alpha-Ti (space group P63/mmc) (-1.5% biaxial strain in the (0001) plane) was studied in PET-OMat-S (machine-learned potential), where its energy relative to the unstrained cell equals 4.789 meV/atom and its mean in-plane stress, positive in tension equals -2.841 GPa.
Within CHGNet 0.3.0+D3(BJ) (machine-learned potential), Zn3MgO4 (space group Cm) (biaxially strained by +1.5% in the (001) plane) is found to have an energy relative to the unstrained cell of 2.279 meV/atom and a mean in-plane stress, positive in tension of 1.963 GPa.
kotulskite (PdTe) (space group P63/mmc) (biaxially strained by -0.75% in the (0001) plane) was studied in PET-MAD-S 1.6 (machine-learned potential), where its energy relative to the unstrained cell equals 0.782 meV/atom and its mean in-plane stress, positive in tension equals -0.634 GPa.
rocksalt MgO (shear strain of +3% between the [110] and [001] directions) was studied in r²SCAN+D4, where its energy relative to the unstrained cell equals 4.112 meV/atom and its shear stress equals 4.804 GPa.